## Ta4GaSi (tantalum gallium silicide) [I422]
BEEF-vdW results
conventional cell volume (Z = 2): 199.9 Å³

## CaCrNpO6 (calcium chromium neptunium oxide) [P-31c]
r2SCAN+U results
conventional cell volume (18 atoms): 239.9 Å³